1. HfTi2Ni2Pd2As4 (Pm): r²SCAN energy above hull (E_hull) 37 meV/atom, atomization energy per atom 4.82 eV per atom, density of states at the Fermi level 0.20 per eV per atom, Sommerfeld constant without mass enhancement 5.2 mJ/(mol K²), ρ 8.57 g/cm3, ΔEf with SOC -0.754 eV per atom
2. LiRbI₂Br₆ (P1, triclinic): r²SCAN+rVV10 energy above hull (E_hull) 81 meV/atom, atomization energy per atom 2.15 eV per atom, density of states at the Fermi level 0.10 per eV per atom, Sommerfeld constant without mass enhancement 2.4 mJ/(mol K²), ρ 3.89 g/cm3, ΔEf with SOC -0.727 eV per atom
3. PtNi₂Se₆ (C2/m, monoclinic): r²SCAN+rVV10 energy above hull (E_hull) 15 meV/atom, atomization energy per atom 3.94 eV per atom, density of states at the Fermi level 0.43 per eV per atom, Sommerfeld constant without mass enhancement 9.09 mJ/(mol K²), ρ 7.65 g/cm3, ΔEf with SOC -0.360 eV per atom
4. CuPd₁₄Mo (P4/mmm, tetragonal): r²SCAN energy above hull (E_hull) 17 meV/atom, atomization energy per atom 4.23 eV per atom, density of states at the Fermi level 0.96 per eV per atom, Sommerfeld constant without mass enhancement 36.2 mJ/(mol K²), ρ 11.63 g/cm3